DFT results

We ran PBEsol+SOC on CuAuMnGeSe4 (space group I-4) (remark: another spin order may be lower) and found that its total spin moment is 4.91 μB per formula unit.
When cubic Pa₃Ni₃Sn₄ (space group I4̄3d, no. 220) is calculated with r2SCAN, the magnetic moment is 0.00 μB/formula unit.
When NdSF (space group P4/nmm) is calculated with revM06 (remark: other calculations of this phase find no net moment), the net moment is 3.0 μB/formula unit.
When monoclinic LiCu₂F₄ (space group P2₁/m, no. 11) is calculated with r2SCAN, the net moment is 0.00 μB per formula unit.
When Mn2Co5Sn (space group Cmmm) is calculated with r2SCAN, the magnetic moment per formula unit is 15.0 μB.
We ran PBEsol on monoclinic In₆Se₇ (space group P2₁/m, no. 11) and found that its magnetic moment is 0.00 μB per formula unit.
We ran HSE12s on orthorhombic MgSc₅Mn₃Ni₃ (space group Imm2, no. 44) (remark: another spin order may be lower) and found that its magnetic moment is 13.99 μB per formula unit.
When tetragonal MnFeNi₄Cu₂N₂ (space group I4/mmm, no. 139) is calculated with PBEsol (remark: not the ground state), the net magnetic moment is 5.79 μB/formula unit.
We ran PBEsol on tetragonal HfVGe (space group I4/mmm, no. 139) and found that its net magnetic moment is 0.00 μB per formula unit.
We ran r2SCAN on trigonal Ac₇CoN₂ (space group P3̄m1, no. 164) and found that its net moment is 1.01 μB per formula unit.
When rhombohedral LiSc₄Se₅ (space group R3̄m, no. 166) is calculated with r2SCAN+rVV10, the total spin moment is 0.00 μB per formula unit.
We ran r2SCAN on orthorhombic CsAcHgTe₃ (space group Cmcm, no. 63) and found that its magnetic moment is 0.00 μB/formula unit.